Calculated properties

K2LiAsS4 (Fddd)
functional: HSE06
calculated E$_{g}$: 3.03 eV